Simulation summary

Formula, Symmetry, System, Functional, Remark, Result
RhPtZnIn, "F-43m, cubic", -, r2SCAN, -, interband part of Im ε(ω) at a photon energy of 0.5 eV 29; interband part of Im ε(ω) at a photon energy of 0.75 eV 23; interband part of Im ε(ω) at a photon energy of 1 eV 19; interband part of Im ε(ω) at a photon energy of 1.25 eV 17; interband part of Im ε(ω) at a photon energy of 1.5 eV 15; interband part of Im ε(ω) at a photon energy of 2 eV 14
Ag2TeSeS2, "Cc, monoclinic", -, r2SCAN, -, B/G ratio 2.39; longitudinal acoustic velocity 2.82 km s⁻¹; vt 1.46 km s⁻¹; average sound speed v_avg 1.64 km s⁻¹; Debye characteristic temperature 168 K; lower limit of lattice thermal conductivity 0.38 W m-1 K-1
La3Pd4Cu2, "C2/m, monoclinic", -, r2SCAN, -, PDOS(EF) of lanthanum 5d orbitals per eV per atom of La 0.56; PDOS(EF) of lanthanum 4f orbitals per eV per atom of La 0.046; PDOS(EF) of palladium 4d orbitals per eV per atom of Pd 0.13; PDOS(EF) of copper 3d orbitals per eV per atom of Cu 0.082
Ba2SnS4, "Ama2, orthorhombic", -, r2SCAN+rVV10 and r2SCAN, signs depend on the cell's orientation, piezoelectric modulus d15 -25.2 pC/N; piezoelectric modulus d24 6.0 pC/N; piezoelectric modulus d31 -9.3 pC/N; piezoelectric modulus d32 0.9 pC/N; piezoelectric modulus d33 6.6 pC/N
Fe2InO4, "Cm, monoclinic", -, r2SCAN+U, -, effective hole mass parallel to b 3.0 m₀; hole effective mass along the c axis 5.4 m₀
fcc Cu (111) on top of rhombohedral RbNdS2 (0001), -, -, r2SCAN+rVV10, -, d_min (film–substrate) 3.34 Å; interface dipole potential step ΔV 2.87 eV
Ho2CoGe2, "C2/m, monoclinic", -, r2SCAN, -, net magnetic moment excluding 4f moments 0.00 μB per formula unit
Sr3Cu4, "Cmcm, orthorhombic", -, r2SCAN, -, bulk modulus B0 39 GPa
BaAu2ZnGa, I-4m2, -, r2SCAN, -, 400–700 nm absorption cross section per volume of a sphere in water in the small-particle limit 20 μm²/μm³; 700–1350 nm absorption cross section per volume of a sphere in water in the small-particle limit 5.0 μm²/μm³
HfCuGa5, "P4/mmm, tetragonal", -, r2SCAN, -, avg. Bader charge (Hf) 1.36 e; avg. Bader charge (Cu) -0.30 e; avg. Bader charge (Ga) -0.21 e
Ti2CuIn, "I4/mmm, tetragonal", element: Ti, "r2SCAN, with a core hole", -, mean EB(Ti 2p3/2) with the core hole included 453.58 eV; range of Ti 2p3/2 core-level binding energies across sites 0.74 eV
Ca4As2ClI, "R3m, rhombohedral", "ordered, space group R3m, 20% unlike pairs", PBEsol, -, V/N 28.1 Å3/atom
FeAl5, "P-62m, hexagonal", -, HSE06, -, magnetic moment per atom 0.29 μB/atom
ScCrRh4In2, "P4/mmm, tetragonal", -, r2SCAN+SOC, -, Rh orbital moment for magnetization along the c axis 0.014 μB; Rh orbital magnetic moment (spin quantization axis along a) 0.004 μB
CuPt-ordered Ga2AsP, -, As monovacancy, r2SCAN with HSE06 band edges, further charges may be stable, (+1/0) charge transition level above the VBM 0.64 eV; (+1/0) charge transition level below the CBM 1.21 eV; (0/-1) charge transition level above the VBM 0.79 eV; (0/-1) charge transition level below the CBM 1.07 eV; (-1/-2) charge transition level above the VBM 1.32 eV; (-1/-2) charge transition level below the CBM 0.53 eV
Zn2FeSbO6, "R3, rhombohedral", -, r2SCAN+U, -, vib. free energy (50 K) 65 meV atom⁻¹; vib. free energy (100 K) 64 meV atom⁻¹; vib. free energy (200 K) 55 meV atom⁻¹; vib. free energy (298 K) 39 meV atom⁻¹; vib. free energy (600 K) -47 meV atom⁻¹; vib. free energy (1000 K) -217 meV atom⁻¹
C22H30NiS4, "P-1, triclinic", -, r2SCAN, -, r2SCAN band gap without spin-orbit coupling 1.50 eV
C8H10CdCl2N4, "Pc, monoclinic", -, r2SCAN+rVV10, -, single-crystal elastic constant C46 -2.2 GPa
Fe3Pt13, Amm2, -, r2SCAN, -, single-crystal elastic constant C44 43.5 GPa; single-crystal elastic constant C55 92.9 GPa; single-crystal elastic constant C66 45.9 GPa
C17H8Fe2O5, "P-1, triclinic", -, r2SCAN+rVV10, -, electron occupation of the 3d subshell per iron atom 6.8; barycentre of the filled part of the Fe 3d band referenced to the valence band edge Ev -1.95 eV; electron occupation of the 1s subshell per hydrogen atom 0.7; barycentre of the filled part of the H 1s band referenced to the valence band edge Ev -6.55 eV; electron occupation of the 2p subshell per carbon atom 2.6; barycentre of the filled part of the C 2p band referenced to the valence band edge Ev -5.61 eV
MgCu2-type BaPt2, -, "(111) slab, Pt termination above Ba", r2SCAN, -, work function 3.07 eV
C10H8Ag3ClN2O4S2, "C2/c, monoclinic", -, r2SCAN+rVV10, -, E above hull 508 meV atom⁻¹; E_coh per atom 4.48 eV atom⁻¹; crystal density 3.02 g cm⁻³
Cs2Mo3O9(TeO3), "P63, hexagonal", -, r2SCAN, -, E above hull 0.0 meV atom⁻¹; E_coh per atom 5.07 eV atom⁻¹; crystal density 4.94 g cm⁻³; ΔHf (incl. SOC) -2.037 eV atom⁻¹
BaLa2PtO5, "P4/mbm, tetragonal", interstitial O, r2SCAN with HSE06 band edges, further charges may be stable, unpaired-spin count for q = 0 0.00; unpaired-spin count for q = -1 1; unpaired-spin count for q = -2 0.00